Computed values

NiCu5Zn4 (P4/mmm, #123)
functional: r²SCAN
(ρλ)_max (worst transport axis): 9.46 ×10⁻¹⁶ Ω m²
charge-current spin polarization Pj: 15 %

Ta5Mo4Ir (P4/mmm)
functional: r²SCAN
(ρλ)_max (worst transport axis): 18.3 ×10⁻¹⁶ Ω m²

Ti10Si3As3 (P-62m, #189)
functional: r²SCAN
(ρλ)_max (worst transport axis): 41.3 ×10⁻¹⁶ Ω m²

RbRhAs (P4/nmm, #129)
functional: r²SCAN+rVV10
(ρλ)_max (worst transport axis): 164 ×10⁻¹⁶ Ω m²

Th6AsSe2S3 (C2/m, #12)
functional: r²SCAN
(ρλ)_max (worst transport axis): 20.0 ×10⁻¹⁶ Ω m²

SrRhO3 (Pnma)
functional: r²SCAN
(ρλ)_max (worst transport axis): 34.0 ×10⁻¹⁶ Ω m²
charge-current spin polarization Pj: -100 %

Sc6IrGa2 (Immm, #71)
functional: r²SCAN
(ρλ)_max (worst transport axis): 102 ×10⁻¹⁶ Ω m²
charge-current spin polarization Pj: -10 %

CaY2Pd3Al3 (Amm2)
functional: r²SCAN
(ρλ)_max (worst transport axis): 25.2 ×10⁻¹⁶ Ω m²

SrY3Pt8 (P3m1, #156)
functional: r²SCAN
(ρλ)_max (worst transport axis): 23.2 ×10⁻¹⁶ Ω m²

La2Rh4Ga3Ge (P-4m2, #115)
functional: r²SCAN
(ρλ)_max (worst transport axis): 36.4 ×10⁻¹⁶ Ω m²

ZrAuSn2 (P4/mmm, #123)
functional: r²SCAN
(ρλ)_max (worst transport axis): 12.8 ×10⁻¹⁶ Ω m²

La3Te2S (C2/m)
functional: r²SCAN+rVV10
(ρλ)_max (worst transport axis): 82.7 ×10⁻¹⁶ Ω m²

Zn12Bi (I4/mmm, #139)
functional: r²SCAN
(ρλ)_max (worst transport axis): 11.0 ×10⁻¹⁶ Ω m²

Sr2Cu4Ga3Sn (P-4m2, #115)
functional: r²SCAN
(ρλ)_max (worst transport axis): 62.1 ×10⁻¹⁶ Ω m²

IrPd2Sb6 (P-31m)
functional: r²SCAN
(ρλ)_max (worst transport axis): 24.7 ×10⁻¹⁶ Ω m²

MgPd3Ag (C2/c, #15)
functional: r²SCAN
(ρλ)_max (worst transport axis): 20.3 ×10⁻¹⁶ Ω m²